La2Pt4Ga3 (Cmce)
functional: r2SCAN
energy above hull: 46 meV/atom
cohesive energy: 5.39 eV/atom
states at Fermi level: 0.50 per eV per atom
unenhanced Sommerfeld coefficient: 10.53 mJ/(mol K²)
density: 12.23 g/cm³
formation energy with spin-orbit coupling: -1.024 eV/atom

Nb2AuAl (I4/mmm)
functional: r2SCAN
energy above hull: 0.0 meV/atom
cohesive energy: 5.33 eV/atom
states at Fermi level: 0.66 per eV per atom
unenhanced Sommerfeld coefficient: 6.24 mJ/(mol K²)
density: 10.12 g/cm³
formation energy with spin-orbit coupling: -0.383 eV/atom

orthorhombic intermetallic TiMo<sub>2</sub> (Fmmm)
functional: r2SCAN
energy above hull: 89 meV/atom
cohesive energy: 5.37 eV/atom
states at Fermi level: 0.96 per eV per atom
unenhanced Sommerfeld coefficient: 6.78 mJ/(mol K²)
density: 8.41 g/cm³

monoclinic Cu<sub>2</sub>GaSeS<sub>2</sub> (Cc)
functional: r2SCAN
energy above hull: 1 meV/atom
cohesive energy: 3.72 eV/atom
states at Fermi level: 0.49 per eV per atom
unenhanced Sommerfeld coefficient: 6.84 mJ/(mol K²)
density: 4.91 g/cm³

tetragonal intermetallic BaNiSn<sub>3</sub> (I4mm), +1% (001) biaxial strain
functional: PBEsol+DMFT
electronic heat capacity coefficient γ: 4.875 mJ/(mol K²)

MoCo3 (I4/mmm)
functional: PBEsol+DMFT
electronic heat capacity coefficient γ: 25.844 mJ/(mol K²)

Sr2Pd4GaGe3 (P-4m2)
functional: r2SCAN
energy above hull: 20 meV/atom
cohesive energy: 4.18 eV/atom
states at Fermi level: 0.51 per eV per atom
unenhanced Sommerfeld coefficient: 12.0 mJ/(mol K²)
density: 7.47 g/cm³

tetragonal LiUO<sub>2</sub>(PO<sub>4</sub>)·4H<sub>2</sub>O (P4/n)
functional: r²SCAN+rVV10
isochoric heat capacity (50 K): 55 J/(mol K)
isochoric heat capacity (100 K): 128 J/(mol K)
isochoric heat capacity (200 K): 225 J/(mol K)
isochoric heat capacity (298 K): 290 J/(mol K)
isochoric heat capacity (600 K): 386 J/(mol K)
isochoric heat capacity (1000 K): 437 J/(mol K)